Computed values

monoclinic Ge3SiO8 (C2/m); PBE; cell volume V 223.2 Å³; number of formula units Z 2
hexagonal lanthanum osmium iodide (La2Os2I) (P63/mmc); r2SCAN+rVV10; volume of the unit cell 285.1 Å³; number of atoms in the cell 10